First-principles data

With HSE06 + SOC, we obtain for n-type carriers in CsHS2O7 (space group P-1) a max. power factor/τ (T = 300 K) of 3.1 ×10¹⁰ W/(m K² s), a max. power factor/τ (T = 600 K) of 8.5 ×10¹⁰ W/(m K² s) and a max. power factor/τ (T = 900 K) of 15 ×10¹⁰ W/(m K² s).

With r2SCAN meta-GGA, we obtain for a-Cu63Ti14Ni7N16 (at.%) (remark: a learned potential made the glass; the alloy has partly unmixed; some cells are partly ordered; not converged) a thermopower S at room temperature of -1.7 μV K⁻¹.

Calculations on Ga5Ru4Ni (space group P4/mmm) with r2SCAN meta-GGA yield a principal component of the electric field gradient at the nickel site of -3.93 ×10²¹ V/m², a quadrupole asymmetry parameter for nickel of 0.00, a magnitude of C_Q(Ni) of 15.4 MHz and a highest ν_NQR(Ni) of 7.71 MHz.

With r2SCAN meta-GGA, we obtain for Al2AuCu2PtSc2 (space group P-4m2) a ħω_p (intraband, unscreened) of 4.87 eV, an energy of the lowest-lying plasmon of 14.39 eV, a LSPR quality factor −ε′/ε″ (λ = 633 nm) of 0.66, a solar-weighted absorptance of an optically thick sample of 41 %, a fraction of daylight transmitted by a 10-nm-thick film of 41 % and a hyperbolic spectral bandwidth Δ(ħω) of 0.00 eV.

With r²SCAN+rVV10, we obtain for U2LaRb3Se6 (space group C2/m) a magnitude of m_s(U) with SOC of 2.54 μB and a net μ_spin (SOC) of 5.78 μB per formula unit.

Calculations on Rh2RaP4 (space group I4/mmm) with r2SCAN meta-GGA yield a density of 6.81 g/cm³, an energy relative to competing phases of 72 meV atom⁻¹, a cohesion energy of 4.51 eV atom⁻¹ and a density of states at the Fermi level of 0.45 per eV per atom.

With r2SCAN meta-GGA, we obtain for Sc4Te3Se (space group Cmmm) an E_form of -1.40 eV atom⁻¹.

Calculations on TaMnO4 (space group P-1) with r²SCAN+U shifted to the HSE06 gap yield a n (λ = 589 nm, E at 35° to c) of 2.12, a 589 nm refractive index along an indicatrix axis inclined at 29° to a of 2.38 and an index of refraction at 27° to the b-axis for a wavelength of 589 nm of 2.44.

Calculations on RbBrCl (space group I4/mmm) with HSE06 hybrid DFT yield a calculated min. direct gap of 3.32 eV, a calculated E_gap with SO coupling of 3.31 eV and a calculated lowest direct energy gap with spin–orbit effects of 3.31 eV.

With r²SCAN on a learned potential's paths, we obtain for Va_F migration in magnesium difluoride (space group I41/amd) (ion charge: -1, path: the easiest) a migration energy barrier of 0.19 eV.

With r2SCAN meta-GGA, we obtain for Ga5IrSc6 (space group Cmmm) a n(Sc 3d) per atom summed over filled states of 1.9, a band center ε_3d − E_F of occupied Sc states of -2.33 eV, a n(Ir 5d) per atom summed over filled states of 8.0, a band center ε_5d − E_F of occupied Ir states of -3.20 eV, a n(Ga 4s) per atom summed over filled states of 1.2 and a band center ε_4s − E_F of occupied Ga states of -6.95 eV.

Calculations on LaPt2Au4 (space group I4/mmm) with r2SCAN meta-GGA yield a mean imaginary part of the interband dielectric function from 800 to 2500 nm of 37.

Calculations on the (10-11) surface plane of Zr2Pa (space group P6/mmm) with r²SCAN+rVV10 yield a WF of 3.94 eV.

With optB86b-vdW, we obtain for Mo2Ta (space group I4/mmm) a mean atomic volume of 16.2 A^3/atom.

With r²SCAN+rVV10, we obtain for La6Sb3P2Te (space group C2/m) a band center ε_5p − E_F of occupied Te states of -3.66 eV.

With HSE06 + SOC, we obtain for n-type carriers in indium orthophosphate (space group Pnma) a max. power factor/τ (T = 600 K) of 7.4 ×10¹⁰ W/(m K² s) and a max. power factor/τ (T = 900 K) of 13 ×10¹⁰ W/(m K² s).

With r²SCAN with HSE06 band edges, we obtain for antimony on the bismuth site in BiBa2SbO6 (space group C2/m) (in the growth limit that most favours this defect) (remark: further charges may be stable) a formation energy (charge +2, Fermi level at VBM) of -2.45 eV, a formation energy (charge +1, Fermi level at VBM) of -0.54 eV and a formation energy (charge 0, Fermi level at VBM) of 0.67 eV.

With r²SCAN+rVV10, we obtain for Pb2TlRbI6 (space group R3) an E above hull of 52 meV atom⁻¹, a cohesion energy of 2.70 eV atom⁻¹, a density of 5.28 g/cm³ and a formation energy per atom including spin-orbit coupling of -0.820 eV atom⁻¹.

With r2SCAN meta-GGA, we obtain for TiHf2N3 (space group Immm) (remark: metallic, and in good metals electrons carry most of the heat) a B/G ratio of 1.52, a longitudinal elastic wave velocity (v_l) of 6.61 km s⁻¹, a v_t of 3.91 km s⁻¹, a Debye sound velocity v_D of 4.33 km s⁻¹, a T_D of 580 K and a κ_ph,min of 1.6 W/mK.

Calculations on Na2Zn3Se4O12 (space group C2/c) with optB86b-vdW yield a calculated energy gap of 3.54 eV.

With HSE06+D3(BJ), we obtain for Ge substituting for Bi (site 3 of 4) in Bi4Sb2S2Te7 (space group P1) (1 in 8) a calculated E_LUMO − E_HOMO of 0.000 eV.

With r2SCAN meta-GGA, we obtain for Pt3RuLa2P4 (space group P-4m2) an E_form of -1.10 eV atom⁻¹.

Calculations on ZrZnGa (space group C2/m) (on the lattice of ZrAuGa) with r2SCAN meta-GGA yield a calculated energy gap of 0.00 eV.

Calculations on Heusler GaHfPd2 with r2SCAN meta-GGA (remark: metallic, and in good metals electrons carry most of the heat) yield a B/G ratio of 12.0, a longitudinal elastic wave velocity (v_l) of 3.99 km s⁻¹, a v_t of 1.09 km s⁻¹, a Debye sound velocity v_D of 1.25 km s⁻¹, a T_D of 147 K and a κ_ph,min of 0.54 W/mK.

Calculations on In4Ni2LaCa (space group Amm2) with r2SCAN meta-GGA yield a magnitude of C_Q(La) of 40.3 MHz and a highest ν_NQR(La) of 8.61 MHz.

Calculations on SnAg2BeO4 (space group I-4) with r2SCAN meta-GGA yield a mean atomic volume of 12.9 A^3/atom.

Calculations on Pd5TiSi (space group P4/mmm) with r2SCAN meta-GGA yield a G of 76.7 GPa, an elastic modulus of 203 GPa, a Poisson's ratio of 0.32, a density of 9.66 g/cm³, an incompressibility K of 190 GPa and a universal elastic anisotropy (A_U) of 0.25.

Calculations on AlGa9Zn2 (space group P4/mmm) with r2SCAN meta-GGA yield a mean atomic volume of 17.5 A^3/atom.

With r2SCAN meta-GGA, we obtain for AlCa2 (space group Pnma) a ħω_p (intraband, unscreened) of 2.01 eV, a minimum unscreened plasma energy over polarizations of 1.64 eV, an energy of the lowest-lying plasmon of 10.78 eV, a LSPR quality factor −ε′/ε″ (λ = 633 nm) of 0.40, a solar-weighted absorptance of an optically thick sample of 40 % and a fraction of daylight transmitted by a 10-nm-thick film of 33 %.

With r²SCAN+rVV10, we obtain for Fm-3m Ir(111)/R-3m Sr3P2O8(0001) (remark: this method failed a lab check: work of separation) an ideal work of separation of 0.654 J/m^2.

Calculations on GaLa3O6 (space group Cmc21) with r2SCAN meta-GGA yield a mean onsite force constant of the lanthanum atoms of 199 N/m, a mean onsite force constant of the gallium atoms of 343 N/m and a mean onsite force constant of the oxygen atoms of 149 N/m.

Calculations on CoFeTiGe (space group F-43m) with r2SCAN meta-GGA yield a real part of the dielectric constant at a wavelength of 633 nm of 16 and an Im(ε) at 633 nm of 17.